Simulation summary

r²SCAN run on Bi1 Li2 Rh1 [F-43m] finished: magnetic moment per atom = 0.00 μB per atom
PBE+D3(BJ) run on alpha-SnO [P4/nmm], 2D form, number of layers: 4 finished: cleavage energy E_cl = 0.58 J m-2
PBEsol+DMFT at 600 K with a fixed double counting, paramagnetic run on Ni3 Pt1 [R-3m], double counting: fixed, kelvin: 600 finished: DMFT bandgap E_g in the PM phase = 0.0 eV, DMFT quasiparticle mass enhancement m*/m_b = 2.1, γ_DMFT per f.u. = 50.3 mJ/(mol K²), maximum single-axis long-lived local moment of the paramagnetic phase from DMFT = 0.4 μB, largest instantaneous local magnetic moment along one axis from DMFT = 1.06 μB
r²SCAN run on Ce1 Na2 P2 [P-3m1] finished: calculated bandgap = 0.89 eV